Calculated properties

NiPd2Te2 (Ibam), element: Te
functional: PBEsol, harmonic, at constant volume
harmonic heat capacity at 298 K by PBEsol: 120.0 J/(mol K)

Ni4Ag5 (I4/mmm), on the lattice of Ni4Cu5
functional: PBEsol+DMFT
electronic heat capacity coefficient γ: 26.163 mJ/(mol K²)

BiGaCrO6 (P4_2nm)
functional: r²SCAN
vibrational entropy (50 K): 8.1 J/(mol K)
vibrational entropy (100 K): 35.1 J/(mol K)
vibrational entropy (200 K): 101.7 J/(mol K)
vibrational entropy (298 K): 162.9 J/(mol K)
vibrational entropy (600 K): 297.0 J/(mol K)
vibrational entropy (1000 K): 405.9 J/(mol K)

Cd2SrO3 (P-3m1)
functional: GGA-PBEsol
lowest optical phonon at the zone centre (negative if imaginary): 86.08 cm⁻¹
mean linear thermal expansion coefficient at 300 K: 13.13 10⁻⁶/K
thermal expansion coefficient across the c axis at 300 K: 11.86 10⁻⁶/K
thermal expansion coefficient along the c axis at 300 K: 15.66 10⁻⁶/K
mean Grüneisen parameter at 300 K: 1.857
heat capacity at constant pressure at 300 K: 136.50 J/(mol K)

glassy Ge0.47As0.08Se0.45
functional: r2SCAN+rVV10
remark: a learned potential made the glass
vibrational entropy at 300 K: 4.70 k_B per atom
zero-point energy: 27.4 meV/atom

ScPd5As (P4/mmm)
functional: PBEsol+DMFT
electronic heat capacity coefficient γ: 4.648 mJ/(mol K²)

Mn3Pt12Zn (P4/mmm)
functional: r²SCAN
energy above hull: 0.0 meV/atom
cohesive energy: 5.44 eV/atom
states at Fermi level: 0.75 per eV per atom
unenhanced Sommerfeld coefficient: 28.2 mJ/(mol K²)
density: 17.92 g/cm³
formation energy with spin-orbit coupling: -0.457 eV/atom

Na3PoS2 (Ibam)
functional: r2SCAN+rVV10
energy above hull: 35 meV/atom
cohesive energy: 2.97 eV/atom
states at Fermi level: 0.38 per eV per atom
unenhanced Sommerfeld coefficient: 5.34 mJ/(mol K²)
density: 3.83 g/cm³
formation energy with spin-orbit coupling: -0.974 eV/atom